Calculated properties

We ran r2SCAN+SOC on ScFe2Ga [Pmma] and found that its orbital moments (spins along c, Sc) is -0.001 μB and its orbital moments (spins along a, Sc) is -0.003 μB.
When IrFe2Ta [#123] is calculated with r2SCAN+SOC, the orbital moments (spins along c, Fe) is 0.050 μB and the orbital moments (spins along a, Fe) is 0.092 μB.
When Ag3F4 [#122] is calculated with r2SCAN+SOC, the orbital moments (spins along c, F) is -0.007 μB and the orbital moments (spins along a, F) is -0.002 μB.
We ran r2SCAN+SOC on GaFeIr2 [#225] and found that its orbital moments (spins along a, Ir) is 0.051 μB and its orbital moments (spins along a, Fe) is 0.048 μB.
When Ni2Pd [I4/mmm] is calculated with r2SCAN+SOC, the orbital moments (spins along c, Ni) is 0.055 μB, the orbital moments (spins along a, Ni) is 0.060 μB and the orbital moments (spins along a, Pd) is 0.021 μB.
We ran r2SCAN+SOC on FeTiGe [#189] and found that its orbital moments (spins along [120], Ti) is 0.000 μB.
We ran r2SCAN+SOC on CoLaCa2Sr [#123] and found that its orbital moments (spins along c, Co) is 0.060 μB and its orbital moments (spins along a, Co) is 0.040 μB.
When V2Pd6Au [Fmmm] is calculated with r2SCAN+SOC, the orbital moments (spins along c, Au) is -0.007 μB.
When MnMoYSi2 [#119] is calculated with r2SCAN+SOC, the orbital moments (spins along c, Y) is -0.001 μB and the orbital moments (spins along c, Mo) is -0.011 μB.
When Ti2V2Ru [I4/mmm] is calculated with r2SCAN+SOC, the orbital moments (spins along c, V) is -0.018 μB and the orbital moments (spins along [1 −1 0], V) is -0.016 μB.
When RhNiCoTa [#47] is calculated with r2SCAN+SOC, the orbital moments (spins along c, Rh) is 0.010 μB.
When Co2MnHf [#225] is calculated with r2SCAN+SOC, the orbital moments (spins along a, Hf) is -0.012 μB, the orbital moments (spins along a, Mn) is 0.010 μB and the orbital moments (spins along a, Co) is 0.044 μB.
We ran r2SCAN+SOC on Hf2MnFe [P4/mmm] and found that its orbital moments (spins along c, Mn) is -0.039 μB, its orbital moments (spins along c, Fe) is 0.071 μB, its orbital moments (spins along a, Mn) is -0.061 μB and its orbital moments (spins along a, Fe) is 0.069 μB.
When CaNi2Pt [R-3m] is calculated with r2SCAN+SOC, the orbital moments (spins along c, Ni) is 0.037 μB.
When La3Y2Co2 [C2/m] is calculated with r2SCAN+SOC, the orbital moments (spins along b, Co) is 0.054 μB.
When V2PTe2 [#166] is calculated with r2SCAN+SOC, the orbital moments (spins along [0.50 1 0], V) is -0.004 μB.